Simulation summary

1. Hg<sub>6</sub>SiAs<sub>2</sub>S<sub>2</sub>F<sub>6</sub> (P3m1, No. 156): r2SCAN+rVV10 net magnetic moment per f.u. 0.00 μ_B